In2GaF5 [C2/c], F vacancy, site 8f at 0.06 0.31 0.16
functional: DD-RSH-CAM
(+/-) thermodynamic transition level above the valence band edge: 2.63 eV
(+/-) thermodynamic transition level below the conduction band edge: 1.02 eV

La<sub>2</sub>Ru<sub>2</sub>Ga<sub>2</sub>B [C2/m, #12]
functional: r2SCAN
D(E<sub>F</sub>): 0.63 per eV per atom

C<sub>7</sub>H<sub>2</sub>AgI<sub>3</sub>O<sub>2</sub> [P2<sub>1</sub>/c, #14]
functional: r²SCAN+rVV10
E<sub>f</sub>: -0.04 eV atom⁻¹

Y5SbP4 [R-3m]
functional: r2SCAN
DOS at E<sub>F</sub> with SOC: 0.15 per eV per atom

Ti<sub>3</sub>Cu<sub>4</sub>Si<sub>2</sub> [P-62m, #189]
functional: r2SCAN
electric field gradient V<sub>zz</sub> at Ti: -1.70 ×10²¹ V/m²
η of the EFG at Ti: 0.05
Ti quadrupolar coupling magnitude: 10.2 MHz
frequency of the uppermost Ti NQR line: 2.18 MHz
electric field gradient V<sub>zz</sub> at Si: -1.19 ×10²¹ V/m²
η of the EFG at Si: 0.00

stibivanite-2O (VSb<sub>2</sub>O<sub>5</sub>), (001) face, terminated by a half layer of O over a half layer of Sb, a half layer of V, a half layer of O, a half layer of O, O, a half layer of O, a half layer of V, a half layer of Sb, 2 Sb, V, 2 O, a half layer of O and 4 O
functional: r²SCAN+U
site-projected magnetic moment of the outermost V atoms: 0.69 μB

YInS3 [Ama2]
functional: r²SCAN+rVV10
mean Bader atomic volume of yttrium: 14.5 Å³
mean Bader atomic volume of indium: 19.0 Å³
mean Bader atomic volume of sulfur: 32.9 Å³

Ni<sub>3</sub>GeS [Pmc2<sub>1</sub>, #26]
functional: r²SCAN+rVV10
photon-energy span of the hyperbolic band: 0.00 eV
chroma: 2
lightness index L*: 78
redness (a*): -2
yellowness (b*): 2
minimum plasma energy over polarizations: 2.09 eV